| Compound | Space group | Method | Conventional cell volume [Å³] | Number of formula units Z |
|---|---|---|---|---|
| beta-VAgO₃ | Cm | r2SCAN | 498.4 | 8 |